First-principles data

Calculations on Sr2Zn15Al2 [R-3m] with DFT-r2SCAN yield a mean Sr Bader volume of 18.2 Å^3, a mean Zn Bader volume of 16.6 Å^3 and a mean Al Bader volume of 15.3 Å^3.
With r2SCAN+rVV10, we obtain for Sr8AsP3I4 [R-3m, rhombohedral] a mean Sr Bader volume of 20.8 Å^3, a mean As Bader volume of 45.8 Å^3, a mean P Bader volume of 43.6 Å^3 and a mean I Bader volume of 52.0 Å^3.
Calculations on Na5YMo4O16 [I41/a, tetragonal] with DFT-r2SCAN yield a mean Na Bader volume of 8.9 Å^3, a mean Y Bader volume of 12.0 Å^3, a mean Mo Bader volume of 10.3 Å^3 and a mean O Bader volume of 16.7 Å^3.
Calculations on ZrCoGa [P-62m] with DFT-r2SCAN yield a mean Zr Bader volume of 13.9 Å^3, a mean Co Bader volume of 16.3 Å^3 and a mean Ga Bader volume of 16.3 Å^3.
Calculations on BaGeB2S6 [P1, triclinic] with DFT-r2SCAN yield a mean Ba Bader volume of 26.5 Å^3, a mean Ge Bader volume of 12.9 Å^3, a mean B Bader volume of 3.9 Å^3 and a mean S Bader volume of 25.2 Å^3.
Calculations on RbKF2 [R-3m] with DFT-r2SCAN yield a mean Rb Bader volume of 25.8 Å^3, a mean K Bader volume of 19.9 Å^3 and a mean F Bader volume of 18.2 Å^3.
With r2SCAN+rVV10, we obtain for NaSrScCl6 [P-31c, trigonal] a mean Na Bader volume of 9.7 Å^3, a mean Sr Bader volume of 18.9 Å^3, a mean Sc Bader volume of 9.6 Å^3 and a mean Cl Bader volume of 33.6 Å^3.
With DFT-r2SCAN, we obtain for Mo3PtGaN [P213, cubic] a mean Mo Bader volume of 13.2 Å^3, a mean Pt Bader volume of 19.4 Å^3, a mean Ga Bader volume of 11.9 Å^3 and a mean N Bader volume of 8.8 Å^3.
Calculations on ScHf5Fe6 [Immm, orthorhombic] with DFT-r2SCAN yield a mean Sc Bader volume of 10.0 Å^3, a mean Hf Bader volume of 13.6 Å^3 and a mean Fe Bader volume of 17.3 Å^3.
Calculations on Cs2CeGe3O9 [P63/m] with DFT-r2SCAN yield a mean Cs Bader volume of 36.4 Å^3, a mean Ce Bader volume of 15.9 Å^3, a mean Ge Bader volume of 8.1 Å^3 and a mean O Bader volume of 17.6 Å^3.
Calculations on SrYGa [Pnma] with DFT-r2SCAN yield a mean Sr Bader volume of 22.9 Å^3, a mean Y Bader volume of 21.5 Å^3 and a mean Ga Bader volume of 47.5 Å^3.
Calculations on CaCoIn6 [P4/mmm, tetragonal] with DFT-r2SCAN yield a mean Ca Bader volume of 16.9 Å^3, a mean Co Bader volume of 16.1 Å^3 and a mean In Bader volume of 26.8 Å^3.
With DFT-r2SCAN, we obtain for Y2CoAl4Si2 [I4/mmm, tetragonal] a mean Y Bader volume of 16.1 Å^3, a mean Co Bader volume of 31.9 Å^3, a mean Al Bader volume of 8.7 Å^3 and a mean Si Bader volume of 31.1 Å^3.
Calculations on Pd5RhTe12 [C2/m] with r2SCAN+rVV10 yield a mean Pd Bader volume of 17.9 Å^3, a mean Rh Bader volume of 17.8 Å^3 and a mean Te Bader volume of 29.3 Å^3.
Calculations on Na2NiVS4 [P-1, triclinic] with DFT-r2SCAN yield a mean Na Bader volume of 10.1 Å^3, a mean Ni Bader volume of 12.9 Å^3, a mean V Bader volume of 9.7 Å^3 and a mean S Bader volume of 32.3 Å^3.
Calculations on YSc2InO [P4/mmm, tetragonal] with DFT-r2SCAN yield a mean Y Bader volume of 16.5 Å^3, a mean Sc Bader volume of 13.3 Å^3, a mean In Bader volume of 39.0 Å^3 and a mean O Bader volume of 12.6 Å^3.